Computed values

At the MACE-MPA-0 (machine-learned potential) level, the Ta-V-Co compound Ta₂VCo₃ [P6₃/mmc, hexagonal] shows a unit cell volume of 158.6 Å³ and a number of atoms in the cell of 12.
At the DFT-r2SCAN level, potassium silver niobium sulfide (K₂AgNbS₄) [Fddd, orthorhombic] shows a volume of the conventional unit cell (Z = 8) of 1787 Å³.
According to DFT-r2SCAN, potassium scandium protactinium sulfide (K₄Sc₃PaS₈) [R3̄m, rhombohedral] has a volume of the conventional unit cell (hexagonal axes) of 1150 Å³ and a number of formula units Z of 3.
At the DFT-r2SCAN level, titanium niobium germanide (TiNb₆Ge) [Amm2, orthorhombic] shows a unit-cell volume (Z = 2) of 280.3 Å³.
At the PET-OMat-S (machine-learned potential) level, the Sc-Au-Cu compound ScAuCu [Cmcm, orthorhombic] shows a unit-cell volume of 210.8 Å³, a number of formula units Z of 4 and a volume per atom of 17.56 Å³.
At the DFT-PBE level, nickel germanide (Ni₃Ge) [I4/mmm, tetragonal] shows a volume of the conventional unit cell of 91.68 Å³ and a number of formula units Z of 2.
According to CHGNet 0.3.0 (machine-learned potential), rubidium cobalt oxide (Rb₂CoO₃) [Cmce, orthorhombic] (remark: not the ground state) has a unit cell volume of 966.4 Å³ and a number of atoms in the cell of 48.
According to DFT-PBEsol, L12-ordered Au₃Ag has a unit cell volume of 67.36 Å³, a number of formula units Z of 1 and a volume per atom of 16.84 Å³.